Calculated properties

At the r2SCAN level, rock-salt NiH shows a unit cell volume of 50.04 Å³ and a number of atoms in the cell of 8.

At the PBEsol level, PtAu2 (P-3m1) shows a unit cell volume of 48.71 Å³, a number of formula units Z of 1 and a volume per atom of 16.24 Å³.

According to r2SCAN, orthorhombic Pt2In2Ga (Immm, no. 71) has a unit cell volume (Z = 2) of 186.7 Å³.

According to LDA, trigonal Ga4TeSeS2 (P3m1, no. 156) has a unit cell volume of 187.1 Å³, a number of atoms in the cell of 8 and a volume per atom of 23.39 Å³.

At the PBEsol level, cubic RuRhZnSn (F-43m, no. 216) shows a unit cell volume (Z = 4) of 235.0 Å³.

At the r2SCAN level, rhombohedral Sr2Ni2Cu15 (R-3m, no. 166) shows a unit cell volume (hexagonal axes, 57 atoms) of 791.7 Å³.

At the HSE06 level, BaRhGeSi2 (I4mm) shows a unit cell volume of 197.0 Å³ and a number of atoms in the cell of 10.

At the r2SCAN+rVV10 level, orthorhombic Rb5Te2Br2 (Cmce, no. 64) shows a unit cell volume (Z = 4) of 1489 Å³.

At the r2SCAN level, 2H-CaGe2 shows a unit cell volume (Z = 2) of 140.7 Å³ and a volume per atom of 23.45 Å³.

According to GFN1-xTB (tight binding), orthorhombic ordered WS1.5Se0.5 (Pmm2, no. 25) has a unit cell volume (12 atoms) of 209.5 Å³.

According to r2SCAN, K2NaAlP2 (Ibam) has a unit cell volume (24 atoms) of 604.1 Å³.

According to LDA, orthorhombic Nb2Ta2CN2 (Imm2, no. 44) has a unit cell volume of 165.4 Å³ and a number of formula units Z of 2.

At the PBEsol level, rhombohedral PbZn4SeTe4 (R3m, no. 160) shows a unit cell volume (hexagonal axes, 30 atoms) of 885.6 Å³.

At the r2SCAN+rVV10 level, hexagonal WTe2 (P-6m2, no. 187) shows a unit cell volume of 314.2 Å³ and a number of formula units Z of 4.

At the PET-OMAD-S (machine-learned potential) level, orthorhombic KInS (Cmcm, no. 63) shows a unit cell volume of 347.8 Å³ and a number of formula units Z of 4.

According to LDA, monoclinic CuCo2AlO4 (C2/m, no. 12) has a unit cell volume of 153.7 Å³ and a number of formula units Z of 2.

At the MACE-MPA-0 (machine-learned potential) level, monoclinic MoIrCo (P21/m, no. 11) shows a unit cell volume (6 atoms) of 80.96 Å³.

According to r2SCAN+U, monoclinic Co4InO8 (Cm, no. 8) has a unit cell volume (Z = 2) of 273.3 Å³.

At the PET-MAD-S 1.6 (machine-learned potential) level, tetragonal Ba2RuRhGe2 (P-4m2, no. 115) shows a unit cell volume (Z = 1) of 154.5 Å³.

At the PET-OMAD-S (machine-learned potential) level, orthorhombic Cs2SnSb2 (Ibam, no. 72) shows a unit cell volume of 912.0 Å³ and a number of formula units Z of 4.

At the r2SCAN level, cubic Mg2Sn shows a unit cell volume of 307.7 Å³ and a number of atoms in the cell of 12.

According to PET-MAD-S 1.6+D3(BJ) (machine-learned potential), trigonal Bi2S2ICl (P3m1, no. 156) has a unit cell volume of 362.3 Å³, a number of formula units Z of 2 and a volume per atom of 30.19 Å³.

At the HSE06 level, L12 Pd3Cu shows a unit cell volume of 56.94 Å³ and a number of atoms in the cell of 4.

At the r2SCAN level, orthorhombic K2NiSb2 (Cmcm, no. 63) shows a unit cell volume (20 atoms) of 669.6 Å³.